First-principles data

crystal, space group, theory, unit-cell volume [Å³], number of formula units Z, volume per atom [Å³]
GeSnC2, P-4m2, PBEsol+D3(BJ), 54.45, 1, 13.61